When Zn4SSeTe2 (space group Amm2) is calculated with OFR2, the unit cell volume is 387.1 Å³ and the number of atoms in the cell is 16.